First-principles data

We ran r²SCAN+rVV10 on CsHgAl₂Cl₈ in R3̄ and found that its electron effective mass for density of states calculations is 1.4 m0, its conduction-band effective DOS at room temperature is 4.4e+19 cm^-3, its gap to the next-higher conduction band in the same spin channel is 3.87 eV, its absolute energy difference between the majority- and minority-spin conduction band edges is 3.79 eV, its effective mass (holes) is 15 m0 and its hole DOS effective mass is 13 m0.
We ran r²SCAN+rVV10 on Cs₂K₂ZnBi₂ in R3̄m and found that its electron effective mass for density of states calculations is 0.24 m0, its conduction-band effective DOS at room temperature is 3e+18 cm^-3, its energy offset of the second conduction band from the first is 1.23 eV, its effective mass (holes) is 1.9 m0, its hole DOS effective mass is 4.2 m0 and its effective density of states in the valence band at room temperature is 2.1e+20 cm^-3.